DFT results

crystal	symmetry	case	method	remark	result
GaAlCrF6	C2	-	r²SCAN+U	-	average electron effective mass 16.00 m_0
BaAl2Br8 (barium aluminum bromide)	P2/c, monoclinic	-	r²SCAN+rVV10 shifted to the HSE06 gap	-	direct absorption edge (α = 1 μm⁻¹) 5.74 eV; theoretical optical absorption onset relative to Eg 0.28 eV; direct absorption edge (α = 10 μm⁻¹) 6.32 eV; optical absorption coefficient for vertical transitions at a wavelength of 589 nm 0.00 per μm; ideal solar cell efficiency for a 0.5 μm thick absorber with direct absorption only 0.0 %
ordered Hg0.75Cd0.25S	I-42m, tetragonal	-	HSE06 with spin–orbit coupling	-	intrinsic electrical conductivity divided by the relaxation time at 600 K 0.0019 ×10¹⁸ per Ω m s; intrinsic electrical conductivity divided by the relaxation time at 900 K 0.048 ×10¹⁸ per Ω m s
ordered In0.5Al0.5Cl2	Pnma, orthorhombic	(001) slab, terminated by Cl over Cl and 2 Cl, from the bulk band edges	hybrid DFT (HSE06)	-	E_vac − E_VBM 7.66 eV
SrAl2O4 (strontium aluminum oxide)	P63, hexagonal	mobile electrons	HSE06 with spin–orbit coupling	-	Seebeck coefficient (1e+18 cm⁻³ doping, 600 K) -474 μV K⁻¹; Seebeck coefficient (1e+19 cm⁻³ doping, 600 K) -279 μV K⁻¹; Seebeck coefficient (1e+20 cm⁻³ doping, 600 K) -110 μV K⁻¹
Ba3(BO3)As	P63/mmc, hexagonal	at 300 K	DFT (r2SCAN)	-	lattice contribution to the thermal conductivity 1.6 W/m-K; κ_lat without phonon-isotope scattering 1.7 W/m-K; phonon thermal conductivity for a grain size of 100 nm 1.2 W/m-K; phonon thermal diffusivity 1.1 mm²/s; isochoric heat capacity per unit volume 1.44 MJ/(m³ K); anharmonic phonon line width in % of frequency (heat-capacity-weighted average) 3.7
tetragonal bismuth oxyselenide (112)/hexagonal boron nitride (0001) interface	-	-	r²SCAN+rVV10	-	work per unit area to separate the interface into two free surfaces 0.351 J m⁻²; minimum atom–atom distance between film and substrate 3.18 Å; interface dipole barrier 0.317 eV
Mg2YSnN	P4/mmm	-	PET-OMat-S (machine-learned potential)	-	min. optical phonon freq. at Γ (imag. as negative) 89.28 1/cm
Sr-La-Ga compound SrLaGa	Pnma, orthorhombic	-	DFT (r2SCAN)	-	CIE L* 80; a* value -1; yellowness (b*) 0.00; CIELAB chroma C* 1
CaLa/hafnium silicate gate stack	-	-	DFT (r2SCAN)	a learned potential made the glass; this method failed a lab check: effective work function on HfO₂	metal gate effective work function 3.65 eV
4H-SiC	P63mc	interstitial Ti	r²SCAN with HSE06 band edges	-	transition level ε(+/0) measured from the VBM 2.82 eV; transition level ε(+/0) measured down from the CBM 0.32 eV
Pr-Au-Sn compound PrAuSn	P63mc, hexagonal	-	hybrid DFT (HSE06)	-	S (undoped, 300 K) -22 μV K⁻¹; S (undoped, 600 K) -20 μV K⁻¹; S (undoped, 900 K) -16 μV K⁻¹
chalcopyrite-ordered In0.5Ga0.5As	-	-	hybrid DFT (HSE06)	doubtful: it includes the strain energy of another functional's geometry	E_f -0.40 eV atom⁻¹
CuPt-ordered Ga0.5Al0.5As	-	antisite As on the Ga sublattice (AsGa)	r²SCAN with HSE06 band edges	-	ZPL energy for hole capture by the 0 charge state 0.94 eV; lattice reorganization energy λ (h⁺ capture, initial q = 0) 0.14 eV; mean phonon energy ħω for hole capture at q = 0 28 meV; HR factor S, lower limit (h⁺ capture, charge state 0) 4.9; classical nonradiative hole-trapping barrier (defect charge 0 before capture) 1.19 eV; emission peak energy for radiative hole capture in charge state 0 0.80 eV
beta-Na3AlH6	Fm-3m, cubic	-	DFT (r2SCAN)	-	bulk-to-shear modulus ratio 2.00; speed of longitudinal sound waves 6.01 km s⁻¹; shear sound velocity 3.29 km s⁻¹; average speed of sound 3.67 km s⁻¹; TD 486 K; κL,min 1.4 W/m-K
CeTiF7	P21	-	r²SCAN+U shifted to the HSE06 gap	-	refractive index n (λ → ∞) 1.56; electronic dielectric constant 2.42; refractive index n (λ = 589 nm) 1.60; long-wavelength birefringence 0.026; birefringence Δn at 589 nm 0.046; direct absorption edge (α = 1 μm⁻¹) 2.57 eV
Lu2Ti2O7 (lutetium titanium oxide)	C2/m, monoclinic	La substituting for Lu (LaLu), 1 in 6	hybrid DFT (HSE06)	-	theoretical maximum gap around the Fermi energy 5.603 eV; theoretical energy separation between the highest filled and lowest empty states 5.603 eV
Pd-Al-Cu compound Pd2AlCu	Pmmm, orthorhombic	3 + 3 superlattice	SevenNet-0 (machine-learned potential)	-	E_f -0.55 eV atom⁻¹
Ti2SnO6	P-31m	F on O's site, in the growth that favours it most	r²SCAN with HSE06 band edges	further charges may be stable	formation energy at the VBM for charge state +1 -2.86 eV; formation energy at the VBM for charge state 0 0.61 eV
filled skutterudite CeFe4P12	-	-	DFT (r2SCAN)	-	distance to the convex hull 0.0 meV per atom; crystal binding energy relative to isolated atoms 4.32 eV atom⁻¹; density ρ 5.22 g/cm3
C16 CuAl2	-	-	DFT (r2SCAN)	-	mean Cu Bader volume 20.5 Å3; mean Al Bader volume 11.3 Å3
CrO2F2	P21/c, monoclinic	-	r²SCAN+rVV10	-	stiffness coefficient c11 28.5 GPa; stiffness coefficient c12 9.0 GPa; stiffness coefficient c13 18.3 GPa; stiffness coefficient c22 33.4 GPa; stiffness coefficient c23 11.4 GPa; stiffness coefficient c33 67.2 GPa
MgSiO3	Pbca	O vacancy, site 8c at 0.17 0.2 0.72	hybrid DFT (HSE06)	further charges may be stable	transition level ε(2+/0) measured from the VBM 3.37 eV; transition level ε(2+/0) measured down from the CBM 3.39 eV
ZnIr2S4	Fd-3m	-	hybrid DFT (HSE06)	-	theoretical minimum vertical gap between the valence and conduction bands 2.13 eV; theoretical band gap including spin-orbit coupling 2.13 eV